DFT results

a dielectric-dependent hybrid + SOC run on Ba0.5Sr0.5Hf0.25Sn0.75O3/Ba0.5Sr0.5Zr0.25Ti0.75O3 on KTaO3(001) finished: band offset VBM(Ba0.5Sr0.5Hf0.25Sn0.75O3) − VBM(Ba0.5Sr0.5Zr0.25Ti0.75O3) = -0.704 eV, computed band gap of Ba0.5Sr0.5Hf0.25Sn0.75O3 = 5.220 eV, computed band gap of Ba0.5Sr0.5Zr0.25Ti0.75O3 = 3.508 eV
r2SCAN meta-GGA run on LaZn3Ga4 [P4/mmm] finished: Ga quadrupolar coupling constant CQ (absolute value) = 19.6 MHz, highest Ga NQR frequency = 9.82 MHz
r²SCAN and r²SCAN+rVV10 run on Pt2SnS6 [C2/m, No. 12] finished: highest LO frequency of the IR-active modes = 356 1/cm
r2SCAN meta-GGA run on Y3Co2Sn4 [C2/m] finished: ρλ product along the least favorable axis = 41.1 ×10⁻¹⁶ Ω m²
r²SCAN + SOC run on C10H8N14O10 [P-1, No. 2] finished: spin-splitting energy ΔE (VB) = 0.00 meV, k-linear spin-splitting coefficient of the valence band = 0.00 eV Å, CB spin splitting = 0.00 meV, linear spin-splitting coefficient of the conduction band = 0.00 eV Å
DFT (PBEsol) run on CaGeO3 [Cmcm, No. 63] (remark: without LO-TO splitting) finished: maximum zone-center phonon frequency (no LO-TO splitting) = 706 1/cm
DFT (PBEsol) run on La4Cu2O [I4/mmm, No. 139], (1 0 0)-oriented surface, d_slab = 12.3 Å finished: DOS within ~0.2 eV of EF = 1.041 states/eV per atom
r2SCAN meta-GGA run on Ti8C3O3N [R-3m, No. 166] finished: per-atom electron population of the occupied N(2p) states = 4.1, occupied N 2p band center relative to the Fermi level = -5.84 eV
r²SCAN+rVV10 run on MgSnAsP [Cc, No. 9] (remark: without LO-TO splitting) finished: maximum zone-center phonon frequency (no LO-TO splitting) = 357 1/cm
r²SCAN+rVV10 run on AgZn2InTe4 [I-4, No. 82] finished: atomic volume = 30.6 Å^3/atom
r²SCAN+U+rVV10 run on MnF2·2H2O [C2/m, No. 12] finished: n-type DOS effective mass = 0.51 m₀, Nc at room temperature = 9.2e+18 cm⁻³, energy difference from the first conduction band to the next with the same spin = 1.21 eV, mh = 16 m₀, effective hole mass for density of states calculations = 15 m₀, Nv at room temperature = 1.4e+21 cm⁻³
r2SCAN meta-GGA run on VNiAl [Cmcm] finished: Re(ε) at 633 nm = 2.1, imaginary relative permittivity (2nk) at 633 nm = 22
r²SCAN+rVV10 run on C9H15NO8 [P21, No. 4] finished: principal EFG component Vzz at the N site = -2.44 ×10²¹ V/m², nitrogen electric field gradient (EFG) asymmetry parameter = 0.91, N quadrupolar coupling constant CQ (absolute value) = 1.21 MHz, highest N NQR frequency = 1.18 MHz
r2SCAN meta-GGA run on anatase TiO2, 1s core orbital of oxygen, reference: IrO2, in space group 136 finished: VBM-referenced binding energy (BE) = 527.63 eV, core-level ΔEb = -2.37 eV, initial-state BE shift = -3.41 eV, screening contribution to the core-level shift = 1.04 eV
PET-OMat-S (machine-learned potential) run on ordered In0.4Al0.6N [R3m, No. 160] finished: formation energy per atom = -0.74 eV per atom
r²SCAN+rVV10 run on Ba2LaAlTe5 [Cmc21, No. 36], (0 1 0)-oriented surface, outermost layer Te, subsurface Te, from the bulk band edges finished: surface EA = 4.53 eV